formula  space group  method  remark  result
NiS  R-3m  MACE-MPA-0 (machine-learned potential)  -  volume of the conventional unit cell (hexagonal axes, Z = 3) 79.86 Å³
NiAlSb (nickel aluminum antimonide)  P-3m1, no. 164  r²SCAN+rVV10  -  volume of the conventional unit cell 665.6 Å³; number of formula units Z 12
intermetallic LaPd2Al  P63/mmc, no. 194  r²SCAN  -  cell volume V 166.6 Å³; number of formula units Z 2; volume per atom 20.82 Å³
MgPt4Ni2Pd2  Imm2  HSE  doubtful  volume of the conventional unit cell (Z = 2) 262.2 Å³; volume per atom 14.57 Å³
BaSO4  Pnma, no. 62  r²SCAN  -  volume of the unit cell 348.5 Å³; number of formula units Z 4; volume per atom 14.52 Å³
L12 Pt3Ag  -  N12-SX  -  unit cell volume (Z = 1) 62.24 Å³
intermetallic Fe2Co3Pd3  P-4m2, no. 115  GGA-PBEsol  -  volume of the conventional unit cell 99.54 Å³; number of atoms in the cell 8
Sr4Al5Ge6 (strontium aluminum germanide)  Cmc21, no. 36  r²SCAN  -  cell volume V 1428 Å³; number of atoms in the cell 60; volume per atom 23.80 Å³
ZnInGaS4 (zinc indium gallium sulfide)  I-4, no. 82  HSE  -  cell volume V (14 atoms) 318.1 Å³; volume per atom 22.72 Å³
HfZrRh2Sb2 (hafnium zirconium rhodium antimonide)  R3m, no. 160  PET-MAD-S 1.6+D3(BJ) (machine-learned potential)  -  unit cell volume (hexagonal axes, 18 atoms) 365.7 Å³; volume per atom 20.32 Å³
Mn3SnP  R-3m  GGA-PBE  -  unit cell volume (hexagonal axes) 249.8 Å³; number of atoms in the cell 15
rock-salt RbCl  Fm-3m  r²SCAN  -  cell volume (Z = 4) 288.9 Å³
intermetallic PtCu2Al2  R3m, no. 160  GGA-PBEsol  -  conventional cell volume (hexagonal axes, Z = 3) 204.9 Å³
intermetallic Ag2CuAl2  C2/m, no. 12  GGA-PBE  -  conventional cell volume (Z = 2) 156.5 Å³; volume per atom 15.65 Å³
LaRh2Si2N  I4/mmm  HISS  -  unit cell volume (Z = 2) 186.1 Å³
scheelite-type CaMoO4  I41/a  GGA-PBEsol  -  cell volume (Z = 4) 306.2 Å³; volume per atom 12.76 Å³